CsV3F9 (P6/mmm, No. 191) / r2SCAN+U / interband ε2 (3 eV): 0.01 / interband ε2 (5 eV): 0.11
Tm6Cu16Al7 (Fm-3m, No. 225) / r²SCAN / interband ε2 (0.5 eV): 121 / interband ε2 (0.75 eV): 79 / interband ε2 (1 eV): 55 / interband ε2 (1.25 eV): 39 / interband ε2 (1.5 eV): 24 / interband ε2 (2 eV): 15
LaPt4Bi (F-43m, No. 216) / r²SCAN / interband ε2 (0.5 eV): 73 / interband ε2 (0.75 eV): 67 / interband ε2 (1 eV): 67 / interband ε2 (1.25 eV): 22 / interband ε2 (1.5 eV): 19 / interband ε2 (2 eV): 21
TmNiGa4 (Cmcm, No. 63) / r²SCAN / interband ε2 (3 eV): 18 / interband ε2 (5 eV): 7.9
SmRu2CP (Cmcm) / r²SCAN / interband ε2 (3 eV): 16 / interband ε2 (5 eV): 9.2
CaMg8Ir4 (I4/mmm, No. 139) / r²SCAN / interband ε2 (3 eV): 7.8 / interband ε2 (5 eV): 5.7
TiIr2Pt (P4/mmm, No. 123) / r²SCAN / interband ε2 (0.5 eV): 4.3 / interband ε2 (0.75 eV): 19 / interband ε2 (1 eV): 32 / interband ε2 (1.25 eV): 29 / interband ε2 (1.5 eV): 26 / interband ε2 (2 eV): 51
MnGa4 (Im-3m) / r²SCAN / interband ε2 (0.5 eV): 20 / interband ε2 (0.75 eV): 5.7 / interband ε2 (1 eV): 4.3 / interband ε2 (1.25 eV): 8.7 / interband ε2 (1.5 eV): 19 / interband ε2 (2 eV): 15
Sc12Pt6Bi (Im-3, No. 204) / r²SCAN / interband ε2 (0.5 eV): 36 / interband ε2 (0.75 eV): 44 / interband ε2 (1 eV): 32 / interband ε2 (1.25 eV): 29 / interband ε2 (1.5 eV): 30 / interband ε2 (2 eV): 17
NbRh5 (Cmmm, No. 65) / r²SCAN / interband ε2 (0.5 eV): 150 / interband ε2 (0.75 eV): 110 / interband ε2 (1 eV): 72 / interband ε2 (1.25 eV): 58 / interband ε2 (1.5 eV): 51 / interband ε2 (2 eV): 38
BaCu2Sn (R-3m, No. 166) / r²SCAN / interband ε2 (0.5 eV): 28 / interband ε2 (0.75 eV): 19 / interband ε2 (1 eV): 17 / interband ε2 (1.25 eV): 17 / interband ε2 (1.5 eV): 13 / interband ε2 (2 eV): 14
Pd6BiTe (P4/mmm, No. 123) / r²SCAN / interband ε2 (0.5 eV): 78 / interband ε2 (0.75 eV): 42 / interband ε2 (1 eV): 29 / interband ε2 (1.25 eV): 20 / interband ε2 (1.5 eV): 27 / interband ε2 (2 eV): 29
Ca3Zn9Si2 (Immm) / r²SCAN / interband ε2 (3 eV): 14 / interband ε2 (5 eV): 5.3
LaIrPO (P4/nmm, No. 129) / r²SCAN / interband ε2 (0.5 eV): 1.1 / interband ε2 (0.75 eV): 4.0 / interband ε2 (1 eV): 3.9 / interband ε2 (1.25 eV): 5.0 / interband ε2 (1.5 eV): 6.2 / interband ε2 (2 eV): 4.6
La3Se2S (Immm, No. 71) / r2SCAN+rVV10 / interband ε2 (0.5 eV): 22 / interband ε2 (0.75 eV): 8.3 / interband ε2 (1 eV): 4.1 / interband ε2 (1.25 eV): 2.5 / interband ε2 (1.5 eV): 2.3 / interband ε2 (2 eV): 1.9
NiPd (Pmma, No. 51) / r²SCAN / interband ε2 (0.5 eV): 89 / interband ε2 (0.75 eV): 58 / interband ε2 (1 eV): 39 / interband ε2 (1.25 eV): 34 / interband ε2 (1.5 eV): 28 / interband ε2 (2 eV): 19
TlCuTe (P-6m2, No. 187) / r2SCAN+rVV10 / interband ε2 (0.5 eV): 1.3 / interband ε2 (0.75 eV): 0.41 / interband ε2 (1 eV): 0.19 / interband ε2 (1.25 eV): 0.15 / interband ε2 (1.5 eV): 0.38 / interband ε2 (2 eV): 2.9
CoCrN2 (R3m, No. 160) / r²SCAN / interband ε2 (0.5 eV): 39 / interband ε2 (0.75 eV): 14 / interband ε2 (1 eV): 18 / interband ε2 (1.25 eV): 22 / interband ε2 (1.5 eV): 28 / interband ε2 (2 eV): 18
L12-ordered NiPd3 / r²SCAN / interband ε2 (0.5 eV): 76 / interband ε2 (0.75 eV): 45 / interband ε2 (1 eV): 39 / interband ε2 (1.25 eV): 35 / interband ε2 (1.5 eV): 27 / interband ε2 (2 eV): 17
Pt3Bi4 (C2/m, No. 12) / r2SCAN+rVV10 / interband ε2 (3 eV): 12 / interband ε2 (5 eV): 6.8
MgCoGe (P4/nmm, No. 129) / r²SCAN / interband ε2 (0.5 eV): 27 / interband ε2 (0.75 eV): 17 / interband ε2 (1 eV): 23 / interband ε2 (1.25 eV): 24 / interband ε2 (1.5 eV): 20 / interband ε2 (2 eV): 12
Ta3Rh4Pd (Pmma, No. 51) / r²SCAN / interband ε2 (0.5 eV): 106 / interband ε2 (0.75 eV): 88 / interband ε2 (1 eV): 51 / interband ε2 (1.25 eV): 42 / interband ε2 (1.5 eV): 32 / interband ε2 (2 eV): 28
In2Ga2Ge (P4/mbm) / r²SCAN / interband ε2 (0.5 eV): 275 / interband ε2 (0.75 eV): 136 / interband ε2 (1 eV): 73 / interband ε2 (1.25 eV): 60 / interband ε2 (1.5 eV): 45 / interband ε2 (2 eV): 23
SrAg2 (Imma, No. 74) / r²SCAN / interband ε2 (3 eV): 4.5 / interband ε2 (5 eV): 3.7